Simulation summary

Cu₆SbSn [P-6m2, hexagonal] | GAM | conventional cell volume: 118.9 Å³ | number of atoms in the cell: 8
BiScSe₂ [R-3m, rhombohedral] | r2SCAN+rVV10 | cell volume (hexagonal axes): 327.1 Å³ | number of atoms in the cell: 12
Cs₂Cd₂Br₃Cl₃ [R-3m, rhombohedral] | LAK | unit cell volume (hexagonal axes, 30 atoms): 971.9 Å³
YMn₄Ga₈ [I4/mmm, tetragonal] | r2SCAN | cell volume V (26 atoms): 413.9 Å³
Rb₅CeO₄ [Cmmm, orthorhombic] | r2SCAN+rVV10 | cell volume V: 583.2 Å³ | number of formula units Z: 2
Be2SeS [Cmmm] | r2SCAN | volume of the conventional unit cell: 264.0 Å³ | number of formula units Z: 4 | volume per atom: 16.50 Å³
hexagonal WO₃ [P6/mmm, hexagonal] | SevenNet-0 (machine-learned potential) | volume of the unit cell: 188.4 Å³ | number of formula units Z: 3 | volume per atom: 15.70 Å³
YZrBi [I4/mmm, tetragonal] | r2SCAN+SOC | unit cell volume: 317.8 Å³ | number of formula units Z: 4
InN | GFN1-xTB (tight binding) | cell volume (4 atoms): 69.66 Å³ | volume per atom: 17.41 Å³
CrVO4-type TiPO₄ | r2SCAN+rVV10 | unit cell volume (Z = 4): 263.3 Å³ | volume per atom: 10.97 Å³
KTe₂O₆ [Fd-3m, cubic] | SevenNet-0 (machine-learned potential) | cell volume (Z = 8): 1153 Å³ | volume per atom: 16.01 Å³
Ge₂SbGaTeSe₄ [P3m1, trigonal] | rVV10 | unit cell volume: 232.9 Å³ | number of atoms in the cell: 9
TaPtIn [F-43m, cubic] | LDA | cell volume: 231.4 Å³ | number of atoms in the cell: 12
CdSiCS [P3m1] | PBEsol | conventional cell volume: 61.80 Å³ | number of formula units Z: 1
Zr₂RuIr₃Si₄ [P-4m2, tetragonal] | r2SCAN | unit cell volume (Z = 1): 157.2 Å³ | volume per atom: 15.72 Å³
CdZn₂Te₃ [C222₁, orthorhombic] | PBEsol | cell volume (24 atoms): 716.4 Å³
Ta3NbO10 [Pm] | MACE-MPA-0+D3(BJ) (machine-learned potential) | unit cell volume: 198.2 Å³ | number of formula units Z: 1
LiCdAlTe₃ [Cm, monoclinic] | r2SCAN | unit-cell volume (Z = 2): 380.2 Å³ | volume per atom: 31.68 Å³
KNbO₃ [Amm2, orthorhombic] | PBEsol | unit-cell volume: 128.4 Å³ | number of atoms in the cell: 10
Zr₃CBi [Cmcm, orthorhombic] | PBEsol | cell volume: 379.2 Å³ | number of formula units Z: 4
Sr₇Mg₄Cd₁₃As₁₆ [P-3m1, trigonal] | r2SCAN+rVV10 | unit cell volume (Z = 1): 998.8 Å³
Ru₄Al₃Ge₃ [Cmmm, orthorhombic] | PET-OMat-S (machine-learned potential) | unit cell volume (20 atoms): 283.2 Å³
ScCdGa [P-6m2, hexagonal] | OFR2 | unit cell volume: 57.25 Å³ | number of formula units Z: 1
Ti₃Ru₃BeGe₂ [P-62m, hexagonal] | r2SCAN | unit cell volume: 123.1 Å³ | number of formula units Z: 1